DFT results

Task: estimate the r2SCAN result for Ca2GePtSi2 (space group Fmmm, orthorhombic).
Answer: average Bader volume of Ca 13.9 Å3, average Bader volume of Pt 30.7 Å3, average Bader volume of Ge 25.1 Å3 and average Bader volume of Si 21.8 Å3

Task: estimate the PET-OMat-S (machine-learned potential) result for InSc2Te2Y (space group P4mm, tetragonal).
Answer: minimum optical phonon frequency ω_min at the Γ point (imaginary modes negative) 25.35 cm-1

Task: estimate the r2SCAN result for TaW (space group C2/m, monoclinic).
Answer: D(EF) 0.64 per eV per atom

Task: estimate the r2SCAN result for BaCuO6Te2 (space group C2/c, monoclinic).
Answer: rms vibrational amplitude of Ba in the b direction at 298 K 0.141 Å, rms displacement of Ba along c at 298 K 0.110 Å, rms vibrational amplitude of Cu in the b direction at 298 K 0.099 Å and rms displacement of Cu along c at 298 K 0.117 Å